DFT results

With HSE06, we obtain for Sc(Si) in pyrochlore O₇Sc₂Si₂ (#227) (remark: further charges may be stable) a trap level Et − Ev (0/-) of 0.75 eV and a trap depth Ec − Et (0/-) of 4.92 eV.
With r2SCAN+rVV10 with HSE06 band edges, we obtain for interstitial As in monoclinic As2Se3 (P21/c) (remark: further charges may be stable) a trap level Et − Ev (3+/2+) of 0.36 eV, a trap depth Ec − Et (3+/2+) of 1.64 eV, a trap level Et − Ev (2+/+) of 0.50 eV and a trap depth Ec − Et (2+/+) of 1.50 eV.
With HSE06, we obtain for Va(O) in double perovskite Ba₂InNbO₆ (remark: further charges may be stable) a trap level Et − Ev (2+/0) of 3.06 eV, a trap depth Ec − Et (2+/0) of 2.06 eV, a trap level Et − Ev (0/-) of 4.30 eV, a trap depth Ec − Et (0/-) of 0.82 eV, a trap level Et − Ev (-/2-) of 4.71 eV and a trap depth Ec − Et (-/2-) of 0.41 eV.
Calculations on the Si(Sc)–Va(Sc) center in bixbyite O₃Sc₂ with PBE0 (remark: the host may rearrange around Si_Sc–v_Sc(+3); the host may rearrange around Si_Sc–v_Sc(+2)) yield a trap level Et − Ev (3+/2+) of 0.95 eV.
With HSE06, we obtain for Va(Ag) in Ag₂SeSnTe₂ (#36) a trap level Et − Ev (0/-) of 0.08 eV and a trap depth Ec − Et (0/-) of 0.45 eV.
Calculations on Va(Se) in CuOSbSe₂Sr (#11) (crystallographic site 2e, x/a = 0.12, y/b = 0.25, z/c = 0.86) with DD-RSH-CAM (remark: further charges may be stable) yield a trap level Et − Ev (2+/0) of 1.09 eV and a trap depth Ec − Et (2+/0) of 1.02 eV.
With HSE06, we obtain for Ce vacancy in ceria (CeO2) (Fm-3m) a trap level Et − Ev (4+/3+) of 0.84 eV, a trap depth Ec − Et (4+/3+) of 2.67 eV, a trap level Et − Ev (3+/+) of 1.43 eV, a trap depth Ec − Et (3+/+) of 2.08 eV and a trap depth Ec − Et (+/-) of 1.94 eV.
With r2SCAN, we obtain for the Hf(In)–Va(Zn) center in GaInO₄Zn (#10) (ordered alloy) (remark: the host may rearrange around Hf_In–v_Zn(+1)) a trap level Et − Ev (+/-) of 0.01 eV.
With HSE06, we obtain for Va(Zr) in ordered Hf₀.₅Zr₀.₅O₂ (#4) a trap level Et − Ev (2-/4-) of 1.94 eV and a trap depth Ec − Et (2-/4-) of 3.80 eV.
With HSE06, we obtain for Se vacancy in MgZnSeS (P3m1) (remark: further charges may be stable) a trap level Et − Ev (2+/+) of 1.51 eV, a trap depth Ec − Et (2+/+) of 1.35 eV, a trap level Et − Ev (+/0) of 1.62 eV and a trap depth Ec − Et (+/0) of 1.24 eV.
With r2SCAN+rVV10 with HSE06 band edges, we obtain for Hᵢ in BaS₂ (#15) a trap level Et − Ev (+/0) of 1.40 eV, a trap depth Ec − Et (+/0) of 1.31 eV, a trap level Et − Ev (0/-) of 1.45 eV and a trap depth Ec − Et (0/-) of 1.25 eV.
With r2SCAN with HSE06 band edges, we obtain for Va(Bi) in Bi₂O₉Sr₄ (#14) (Wyckoff 2b, (x, y, z) = (0.5, 0, 0)) (remark: further charges may be stable) a trap level Et − Ev (-/3-) of 1.78 eV, a trap depth Ec − Et (-/3-) of 0.58 eV, a trap level Et − Ev (3-/5-) of 2.11 eV and a trap depth Ec − Et (3-/5-) of 0.25 eV.
Calculations on Hᵢ in Cd₂HgSeTe₂ (#36) with r2SCAN+rVV10 with HSE06 band edges yield a trap level Et − Ev (+/0) of 1.00 eV and a trap depth Ec − Et (+/0) of 0.01 eV.
Calculations on a vacancy of Te next to a vacancy of Te in ZnTe (F-43m) with r2SCAN (remark: v_Te–v_Te can rearrange into a lower defect) yield a trap level Et − Ev (4+/2+) of -0.13 eV and a trap level Et − Ev (2+/0) of 0.77 eV.
Calculations on Oᵢ in amorphous ZnSnO₃ (averaged over sites) with HSE06 (remark: this method failed its lab check; a learned potential made the glass) yield a trap level Et − Ev (0/2-) of 1.92 eV and a trap depth Ec − Et (0/2-) of 0.58 eV.
With r2SCAN+rVV10 with HSE06 band edges, we obtain for Si(Al) in chalcopyrite AgAlTe₂ (remark: further charges may be stable) a trap level Et − Ev (+/-) of 1.35 eV and a trap depth Ec − Et (+/-) of 0.77 eV.
With HSE06, we obtain for I(Te) in MoTe₂ (#187) (2h (1/3, 2/3, z) site with z = 0.08) a trap level Et − Ev (+/0) of 0.88 eV, a trap depth Ec − Et (+/0) of 0.40 eV, a trap level Et − Ev (0/-) of 1.25 eV and a trap depth Ec − Et (0/-) of 0.02 eV.
With r2SCAN with HSE06 band edges, we obtain for C(P) in CuPt-ordered In₀.₅Ga₀.₅P (#160) (Wyckoff site 3a, x = 0, y = 0, z = 0.62) a trap level Et − Ev (0/-) of 0.04 eV and a trap depth Ec − Et (0/-) of 1.45 eV.
Calculations on N(S) in CuPdS₃Sb (#19) (Wyckoff site 4a, x = 0.22, y = 0.13, z = 0.91) with DD-RSH-CAM yield a trap level Et − Ev (0/-) of 0.03 eV and a trap depth Ec − Et (0/-) of 1.40 eV.
Calculations on Hᵢ in cristobalite-type AsBO₄ with r2SCAN with HSE06 band edges yield a trap level Et − Ev (+/0) of 4.30 eV, a trap depth Ec − Et (+/0) of 2.56 eV, a trap level Et − Ev (0/-) of 4.36 eV and a trap depth Ec − Et (0/-) of 2.51 eV.
With HSE06, we obtain for Gd on Sr's site in rock-salt SrO (Fm-3m) (remark: further charges may be stable; 4f levels left out) a trap level Et − Ev (+/0) of 4.77 eV and a trap depth Ec − Et (+/0) of 0.02 eV.
With HSE06, we obtain for C(N) in Al₇N₈Y (#8) (Wyckoff site 2a, x = 0.7, y = 0, z = 0.01) a trap level Et − Ev (3+/+) of 0.36 eV, a trap depth Ec − Et (3+/+) of 4.17 eV, a trap level Et − Ev (+/0) of 0.83 eV, a trap depth Ec − Et (+/0) of 3.69 eV, a trap level Et − Ev (0/-) of 1.19 eV and a trap depth Ec − Et (0/-) of 3.34 eV.
Calculations on Pd on Ta's site in amorphous Ta2O5 (mean over sites) with r2SCAN (remark: the same calculation in HSE06 failed its lab check; a learned potential made the glass) yield a trap level Et − Ev (0/-) of 0.74 eV, a trap level Et − Ev (-/2-) of 1.48 eV, a trap level Et − Ev (2-/3-) of 1.82 eV, a trap level Et − Ev (3-/4-) of 3.39 eV, a trap level Et − Ev (0/2-) of 1.11 eV and a trap level Et − Ev (-/3-) of 1.65 eV.
With r2SCAN with HSE06 band edges, we obtain for Pᵢ in monoclinic Ga₂O₃ a trap level Et − Ev (5+/3+) of 2.63 eV, a trap depth Ec − Et (5+/3+) of 1.54 eV, a trap level Et − Ev (3+/+) of 3.13 eV, a trap depth Ec − Et (3+/+) of 1.05 eV, a trap level Et − Ev (+/-) of 3.27 eV and a trap depth Ec − Et (+/-) of 0.91 eV.
With HSE06, we obtain for Ga(Ge) in Al₃Ge₂O₁₄SbSr₃ (#150) a trap level Et − Ev (+/0) of 0.69 eV, a trap depth Ec − Et (+/0) of 4.77 eV, a trap level Et − Ev (0/-) of 1.29 eV and a trap depth Ec − Et (0/-) of 4.17 eV.
Calculations on Ca on Hf's site next to interstitial H in monoclinic HfO2 (P21/c) with PBE0 yield a trap level Et − Ev (-/3-) of 4.98 eV.
Calculations on Si(Hf) in amorphous La₂Hf₂O₇ (averaged over sites) with HSE06 (remark: this method failed its lab check; a learned potential made the glass; the carrier often lies away from the defect) yield a trap level Et − Ev (+/0) of 0.74 eV, a trap depth Ec − Et (+/0) of 4.59 eV, a trap level Et − Ev (0/-) of 4.64 eV, a trap depth Ec − Et (0/-) of 0.69 eV, a trap level Et − Ev (-/2-) of 4.36 eV and a trap depth Ec − Et (-/2-) of 0.97 eV.
With HSE06, we obtain for interstitial Ge in SnGeS3 (P21/c) (remark: further charges may be stable) a trap level Et − Ev (2+/0) of 1.28 eV and a trap depth Ec − Et (2+/0) of 0.89 eV.
Calculations on Cd vacancy in Cd4Te3S (Pmm2) (site 1b at 0 0.5 0.06) with HSE06 (remark: further charges may be stable) yield a trap level Et − Ev (2+/0) of 0.06 eV, a trap depth Ec − Et (2+/0) of 1.29 eV, a trap level Et − Ev (0/2-) of 0.57 eV and a trap depth Ec − Et (0/2-) of 0.78 eV.
Calculations on Va(N) in Ga₂GeMgN₄ (#121) with r2SCAN with HSE06 band edges yield a trap level Et − Ev (3+/2+) of 0.29 eV, a trap depth Ec − Et (3+/2+) of 3.14 eV, a trap level Et − Ev (2+/+) of 0.47 eV, a trap depth Ec − Et (2+/+) of 2.95 eV, a trap level Et − Ev (+/0) of 2.81 eV and a trap depth Ec − Et (+/0) of 0.62 eV.
Calculations on Mg on Ga's site in Sr2ScGaS5 (Cmc21) with r2SCAN with HSE06 band edges yield a trap level Et − Ev (0/-) of 0.58 eV and a trap depth Ec − Et (0/-) of 2.35 eV.
Calculations on As(Ge) in yavapaiite-type BaGeO₈P₂ with HSE06 yield a trap level Et − Ev (+/-) of 3.50 eV and a trap depth Ec − Et (+/-) of 3.03 eV.